HSE gives CaSc2Ni3 [P4/mmm] a bulk modulus of 76 GPa.

HSE gives Al3 O2 S1 Y9 [P-3m1, No. 164] (ε_[0001] = +1.5%, uniaxial) a density of states within about 0.4 eV of the Fermi level of 0.566 states/eV per atom.

r²SCAN+U predicts that Nb1 O24 P6 Ti3 V2 [R3, No. 146] has a calculated least direct gap of 0.63 eV.

HSE predicts that an Ag-on-In antisite defect in Ag1 In1 S1 Se1 [Cc, No. 9] has a transition level above valence band (0/-1) of 0.40 eV, a transition level below conduction band (0/-1) of 0.82 eV, a transition level above valence band (-1/-2) of 0.94 eV and a transition level below conduction band (-1/-2) of 0.29 eV.

r²SCAN+rVV10 gives ordered TlSe0.5S0.5 [Fmmm, No. 69] an energy above hull of 4 meV/atom, a cohesive energy of 2.97 eV/atom, a density of 7.96 g/cm³ and a formation energy with spin-orbit coupling of -0.302 eV/atom.

GGA-PBEsol predicts that Co2NbGa [Fm-3m] has a current weighted mean free path at 300 K of 6.5 nm and a currents spin polarisation towards the majority of 100 %.

r²SCAN predicts that Al1 As4 Ga2 Zn1 [I-42m, No. 121] has a formation energy of -0.38 eV/atom.

r²SCAN+rVV10 gives K2GdCl5 [Pnma] a site moments (Gd) of 6.96 μB.

r²SCAN+U predicts that Cs1 I6 Pu1 V1 [P312, No. 149] has a nearest neighbours (V–I) of 2.90 Å, a nearest neighbours (Pu–I) of 3.11 Å and a nearest neighbours (Cs–I) of 3.87 Å.

r²SCAN gives Ba3 In2 Mo1 O9 [Immm, No. 71] a volume of 14.4 Å³/atom.

r²SCAN shifted to the HSE06 gap gives Al1 Mg2 N4 Ta1 [Pmn21, No. 31] an onset of direct absorption at 1 per μm of 5.14 eV, a calculated onset above band gap of 0.47 eV, an onset of direct absorption at 10 per μm of 5.61 eV, a direct absorption at 589 nm of 0.00 per μm and an efficiency of an ideal solar cell 0.5 μm thick by direct absorption of 0.0 %.

r²SCAN gives Ir1 Nb14 Pd1 [Cmmm, No. 65] an interband ε2 (0.5 eV) of 148, an interband ε2 (0.75 eV) of 85, an interband ε2 (1 eV) of 57, an interband ε2 (1.25 eV) of 43, an interband ε2 (1.5 eV) of 36 and an interband ε2 (2 eV) of 26.

r²SCAN predicts that O6 Rh1 Sr3 Zn1 [R-3c, No. 167] has a width of hyperbolic range of 0.33 eV and a mean interband ε2 from 800 to 2500 nm of 0.62.

r²SCAN gives Al5 Zn1 [P4/mmm, No. 123] (remark: metallic, and in good metals electrons carry most of the heat) a bulk over shear modulus of 2.25, a longitudinal sound speed of 6.46 km/s, a transverse sound speed of 3.41 km/s, a mean sound speed of 3.81 km/s, a Debye temperature of 454 K and a minimum lattice thermal conductivity of 1.2 W/(m K).

PET-OMAD-S (machine-learned potential) predicts that Ge1 Si3 Sn2 [I-4m2, No. 119] (+3% (001) biaxial strain) has an energy relative to the unstrained cell of 11.96 meV/atom and a mean in-plane stress, positive in tension of 2.454 GPa.

r²SCAN gives Zr2IrCu [P21/m] a unscreened plasma energy of free electrons of 2.98 eV, a least unscreened plasma energy over polarisations of 2.92 eV, a lowest plasmon of 15.20 eV, a sunlight absorbed by an opaque piece of 43 %, a daylight through a 10 nm film of 25 % and a width of hyperbolic range of 0.00 eV.